{"formula": "R-3m PtCoO2(0001) on P63/mmc BN(0001)", "xc": "r²SCAN+rVV10", "shortest distance across [Å]": 2.08, "interface dipole [eV]": 1.72}
{"formula": "Ca2YGa6", "sg": "P6/mmm", "xc": "r2SCAN meta-GGA", "reflectance (450 nm) [%]": 36, "reflectance (550 nm) [%]": 45, "reflectance (633 nm) [%]": 49, "reflectance (650 nm) [%]": 49}
{"formula": "Bi3FeO6", "sg": "Cmc21", "case": "(110) surface, ending in O over Bi, O and Fe, from the bulk band edges", "xc": "HSE06 hybrid DFT", "surface electron affinity [eV]": 2.87}
{"formula": "Ca3Pd2P3", "sg": "Cmcm, No. 63", "xc": "r2SCAN meta-GGA", "volume [Å³/atom]": 20.1}
{"formula": "SrCa2LaPt", "sg": "P4/mmm, No. 123", "xc": "r2SCAN meta-GGA", "field gradient Vzz (Sr) [×10²¹ V/m²]": 1.37, "field gradient's asymmetry (Sr)": 0.00, "quadrupole coupling size (Sr) [MHz]": 10.1, "highest NQR line (Sr) [MHz]": 1.68, "field gradient Vzz (Ca) [×10²¹ V/m²]": -5.13, "field gradient's asymmetry (Ca)": 0.08}
{"formula": "Sm8CrTe13Cl", "sg": "Cmc2_1, No. 36", "xc": "r²SCAN+rVV10", "site moments without 4f moments (Cr) [μB]": 3.11}
{"formula": "Zn3(AsO4)2", "sg": "P2_1/c, No. 14", "xc": "r²SCAN shifted to the HSE06 gap", "onset of direct absorption at 1 per μm [eV]": 5.10, "calculated onset above band gap [eV]": 0.72, "onset of direct absorption at 10 per μm [eV]": 5.74, "direct absorption at 589 nm [per μm]": 0.00, "efficiency of an ideal solar cell 0.5 μm thick by direct absorption [%]": 0.0}
{"formula": "Ni3B7O13I", "sg": "F-43c", "xc": "r²SCAN+U", "mean on site force constant (Ni) [N/m]": 165, "mean on site force constant (B) [N/m]": 531, "mean on site force constant (O) [N/m]": 433, "mean on site force constant (I) [N/m]": 53}
{"formula": "TlLaSiO4", "sg": "P2_12_12_1, No. 19", "xc": "r2SCAN meta-GGA", "energy of formation [eV/atom]": -2.88}
{"formula": "Ta5Mo3", "sg": "P4/mmm, No. 123", "xc": "r2SCAN meta-GGA", "elastic constant (C11) [GPa]": 363, "elastic constant (C12) [GPa]": 154, "elastic constant (C13) [GPa]": 165, "elastic constant (C33) [GPa]": 351, "elastic constant (C44) [GPa]": 44.0, "elastic constant (C66) [GPa]": 43.5}
{"formula": "TaMoN", "sg": "P4/nmm, No. 129", "xc": "r2SCAN meta-GGA", "shear modulus [GPa]": 183, "Young's modulus [GPa]": 462}
{"formula": "Rb2Li2PtO4", "sg": "C2/m, No. 12", "xc": "DFT (PBEsol)", "lowest optical phonon at the zone centre (negative if imaginary) [cm⁻¹]": 61.48}
{"formula": "GaAl2P3", "sg": "Immm, No. 71", "xc": "HSE06 hybrid DFT", "lowest optical phonon at the zone centre (negative if imaginary) [cm⁻¹]": 40.27}
{"formula": "C13H17FO3S", "sg": "P21", "xc": "r²SCAN+rVV10", "mean electron mass [m_e]": 5.20}
{"formula": "baddeleyite-type HfO2", "case": "S–Li defect pair (S_O–Li_i)", "xc": "HSE06 hybrid DFT", "remark": "S_O–Li_i(+5) may not be converged; a level of S_O–Li_i may be missing", "binding energy (positive if they attract) (S_O(+4) + Li_i(+1) → S_O–Li_i(+5)) [eV]": -0.52}
{"formula": "MgCuAu4Zn2", "sg": "R-3m", "xc": "r2SCAN meta-GGA", "states at the Fermi level per eV per atom of its element (Cu 3d)": 0.11, "states at the Fermi level per eV per atom of its element (Au 5d)": 0.057, "states at the Fermi level per eV per atom of its element (Zn 3d)": 0.005}
{"formula": "Ni2Cu49Ge6", "sg": "Cm, No. 8", "xc": "r2SCAN meta-GGA", "net moment [μB/atom]": 0.00}
{"formula": "FeIn3Ti2O10(100) surface", "sg": "P2_1, No. 4", "case": "O termination above O and 2 O, from the bulk band edges", "xc": "HSE06 hybrid DFT", "surface ionization energy [eV]": 7.35}
{"formula": "Ca3SbBO3", "sg": "P63/mmc", "case": "(10-12) surface", "xc": "r²SCAN+rVV10", "surface energy [J/m2]": 1.10}
{"formula": "Zr3TiN", "sg": "R-3m, No. 166", "case": "Se incorporated on the N sublattice, 1 out of 7", "xc": "r2SCAN meta-GGA", "lattice constant a [Å]": 6.451, "lattice constant c [Å]": 7.909, "mean distance from the doped site to its 6 nearest neighbours [Å]": 2.521, "change in volume per atom [%]": 4.526}
{"formula": "K5AuPoO2", "sg": "P4/mmm", "xc": "r²SCAN+rVV10", "electron density of states mass [m_e]": 1.5, "effective density of conduction states at 300 K [per cm³]": 4.4e+19, "distance to the next conduction band [eV]": 2.22, "hole mass [m_e]": 3.1, "hole density of states mass [m_e]": 4.4, "effective density of valence states at 300 K [per cm³]": 2.3e+20}
{"formula": "TaPd7", "sg": "I4/mmm", "case": "-1.5% biaxial strain in the (110) plane", "xc": "SevenNet-0 (machine-learned potential)", "volume [Å³/atom]": 15.4}
{"formula": "NbV2Mn3", "sg": "P4/mmm, No. 123", "xc": "r2SCAN meta-GGA", "mean Bader charge (Nb) [e]": 0.35, "mean Bader charge (V) [e]": 0.56, "mean Bader charge (Mn) [e]": -0.49}
{"formula": "CaZn2F6", "sg": "P-31m, No. 162", "case": "n-type conduction", "xc": "HSE06 + SOC", "Seebeck coefficient at 300 K (doping 1e+18 per cm³) [μV/K]": -414, "Seebeck coefficient at 300 K (doping 1e+19 per cm³) [μV/K]": -222, "Seebeck coefficient at 300 K (doping 1e+20 per cm³) [μV/K]": -73}